Calculated properties

PBEsol predicts that Fe3Al (Cmcm) (remark: another spin order may be lower) has a net magnetic moment per formula unit of 6.35 μB.
r2SCAN predicts that Zr3RuO (Cmcm) has a net magnetic moment per formula unit of 0.00 μB.
r2SCAN+rVV10 predicts that TlNbSe₃ (Cmc2₁, No. 36) has a net magnetic moment per formula unit of 0.00 μB.
HSE06 predicts that TiAuZn (P4mm) (remark: another spin order may be lower) has a net magnetic moment per formula unit of 1.04 μB.
r2SCAN gives La₂PdO₄ (Cmce, No. 64) a net magnetic moment per formula unit of 0.00 μB.
PBE predicts that SmRh (Pm-3m) (remark: 4f moments left out) has a net magnetic moment per formula unit of 0.00 μB.
r2SCAN gives Sm₂SbO₂ (I4/mmm, No. 139) (remark: another spin order may be lower) a net magnetic moment per formula unit of 10.20 μB.
r2SCAN gives Cs8Ta5V3N16 (P-43m) a net magnetic moment per formula unit of 0.00 μB.